{"formula": "GaRh₅Sc₂B₂", "sg": "#127", "case": "p-type carriers", "xc": "r²SCAN+SOC", "remark": "The undoped crystal's own electrons and holes change the coefficient by 10 μV/K or more up to 10²¹ per cm³ at 300 K, up to 10²¹ at 600 K and up to 10²¹ at 900 K, and the second set's often at heavier doping and lower temperature too. Those values hang on the overlap, and on giving electrons and holes the same relaxation time. r2SCAN can close a real gap. HSE06 gives these bands no gap", "Seebeck coefficient S at T = 900 K and doping concentration 1e+18 cm⁻³ [μV/K]": 37, "Seebeck coefficient S at T = 900 K and doping concentration 1e+19 cm⁻³ [μV/K]": 37, "Seebeck coefficient S at T = 900 K and doping concentration 1e+20 cm⁻³ [μV/K]": 37, "Seebeck coefficient S at T = 900 K and doping concentration 1e+21 cm⁻³ [μV/K]": 35}